DFT results

* HgCaBr2 in R-3m: G0W0+BSE Eb (lowest direct exciton) 0.922 eV, refractive index at 589 nm including excitonic effects 1.878
* Na2SiTeO6 in R3: HSE06+BSE Eb (lowest direct exciton) 1.326 eV, EX (lowest bright state) 4.582 eV, refractive index at 589 nm including excitonic effects 1.861
* C3H5N9 in P-1: G0W0+BSE Eb (lowest direct exciton) 1.596 eV, EX (lowest bright state) 5.748 eV, refractive index at 589 nm including excitonic effects 1.647
* CB4Cl6O in R3m, external pressure of 4 GPa: HSE06+BSE Eb (lowest direct exciton) 1.701 eV, refractive index at 589 nm including excitonic effects 2.007
* NaN3 in C2/m: G0W0+BSE Eb (lowest direct exciton) 3.765 eV, EX (lowest bright state) 7.479 eV, refractive index at 589 nm including excitonic effects 1.590; vs experiment: NaN3 (R-3m): refractive index = 1.52 (along c)
* dolomite-type MgSrC2O6, (0001) in-plane biaxial strain of -1%: HSE06+BSE Eb (lowest direct exciton) 3.170 eV, EX (lowest bright state) 6.429 eV, refractive index at 589 nm including excitonic effects 1.704
* NbGaBa2O6 in Fm-3m: HSE06+BSE Eb (lowest direct exciton) 0.830 eV, refractive index at 589 nm including excitonic effects 2.263
* ScAlO3 in P21/m, +1.5% biaxial strain in the (100) plane: HSE06+BSE Eb (lowest direct exciton) 1.361 eV, EX (lowest bright state) 5.524 eV, refractive index at 589 nm including excitonic effects 1.930
* h-BN, shear strain of +4.5% between the [11-20] and [1-100] directions: HSE06+BSE Eb (lowest direct exciton) 0.783 eV, EX (lowest bright state) 5.177 eV, refractive index at 589 nm including excitonic effects 2.190; vs experiment: unstrained BN (3-coordinated, P63/mmc): refractive index = 1.952 (at 589 nm, mean over crystal directions); unstrained BN (hBN, P63/mmc): exciton binding energy = 149 meV, or 0.149 eV (single crystal, optical absorption and cathodoluminescence)
* HfBaSb2O8 in C2/m: G0W0+BSE Eb (lowest direct exciton) 1.282 eV, EX (lowest bright state) 3.822 eV, refractive index at 589 nm including excitonic effects 1.854
* In2AlSb3 in Imm2, (010) surface, 6.8 Å film: HSE06+BSE Eb (lowest direct exciton) 0.506 eV, EX (lowest bright state) 0.883 eV
* GaAl3O4 in P1: G0W0+BSE Eb (lowest direct exciton) 0.874 eV, EX (lowest bright state) 3.890 eV, refractive index at 589 nm including excitonic effects 2.065
* Al3PO7 in R3m: G0W0+BSE Eb (lowest direct exciton) 0.779 eV, refractive index at 589 nm including excitonic effects 1.618
* CBrN in Pmmn, (010) in-plane biaxial strain of -0.8%: HSE06+BSE Eb (lowest direct exciton) 2.456 eV, EX (lowest bright state) 4.142 eV, refractive index at 589 nm including excitonic effects 1.788
* KClF6 in R-3m, +1.6% biaxial strain in the (11-20) plane, other dimensions held: HSE06+BSE Eb (lowest direct exciton) 2.875 eV, EX (lowest bright state) 2.439 eV
* CaO6Br2 in C2/c: HSE06+BSE Eb (lowest direct exciton) 1.449 eV, EX (lowest bright state) 4.167 eV, refractive index at 589 nm including excitonic effects 1.933